Calculated properties

Q: What does DFT (r2SCAN) give for Al2Pt2Sc (space group P2_1/m)?
A: The absorption of a small sphere in water (400 to 700 nm) is 17 μm²/μm³ and the absorption of a small sphere in water (700 to 1350 nm) is 4.9 μm²/μm³.

Q: What does DFT (r2SCAN) give for P2YZr (space group P4/mmm)?
A: The absorption of a small sphere in water (400 to 700 nm) is 14 μm²/μm³ and the absorption of a small sphere in water (700 to 1350 nm) is 13 μm²/μm³.

Q: What does DFT (r2SCAN) give for Tb3Se4 (space group I-43d)?
A: The absorption of a small sphere in water (400 to 700 nm) is 4.7 μm²/μm³ and the absorption of a small sphere in water (700 to 1350 nm) is 10 μm²/μm³.

Task: estimate the DFT (r2SCAN) result for AlTh2 (space group I4/mcm).
Answer: absorption of a small sphere in water (400 to 700 nm) 10 μm²/μm³ and absorption of a small sphere in water (700 to 1350 nm) 2.5 μm²/μm³